Calculated properties

Within r2SCAN meta-GGA, In5Ga2Sn2 in C2/m is found to have a mean Bader charge (In) of 0.17 e, a mean Bader charge (Ga) of -0.27 e and a mean Bader charge (Sn) of -0.15 e. Pt(001) on TiO2(100) (rutile structure) was studied in r²SCAN+rVV10, where its spacing equals 1.53 Å. Within rSCAN, oxygen replacing nitrogen (next to 6 Ta) in TaNbN2 in P-3m1 (16.7% O substitution) is found to have a density of states within about 0.4 eV of the Fermi level of 0.335 states/eV per atom. Within the study of adsorption in HSE06 (starting from r²SCAN's structures), a (20-1)-oriented surface of CuTa2Te4 in C2/m is found to have an adsorption energy of O by HSE06 of 0.389 eV. Within r2SCAN meta-GGA, ScNi2RuC in P4/mmm is found to have a states at the Fermi level per eV per atom of its element (Sc 3d) of 0.15, a states at the Fermi level per eV per atom of its element (Ni 3d) of 0.45, a states at the Fermi level per eV per atom of its element (Ru 4d) of 0.62 and a states at the Fermi level per eV per atom of its element (C 2p) of 0.27. In the lab, B2O3 (amorphous) shows a thermal conductivity of 0.58 W/(m K) (300 K). B2O3-I (temperature: 300) was studied in Boltzmann equation in the hybrid HSE06, where its mean lattice thermal conductivity at 300 K by the Boltzmann equation in HSE06 equals 6.94 W/(m K), its lattice thermal conductivity in its worst direction at 300 K by the Boltzmann equation in HSE06 equals 3.55 W/(m K), its ratio of the best direction's lattice thermal conductivity to the worst's at 300 K by the Boltzmann equation in HSE06 equals 2.43, its mean width of the phonons, as a share of their frequency, at 300 K by the Boltzmann equation in HSE06 equals 1.52 % and its share of the lattice thermal conductivity that is tunnelling between modes at 300 K by the Boltzmann equation in HSE06 equals 5.77 %. Within r²SCAN+rVV10, BaHI in P4/nmm (at T = 300 K) is found to have a median free path (heat carriers) of 12 nm, a median speed (heat carriers) of 1.5 km/s and a median lifetime (heat carriers) of 9.1 ps. Within DFT-LDA, AgCd2GaS4 in I-42m is found to have a formation energy of -0.6 eV/atom.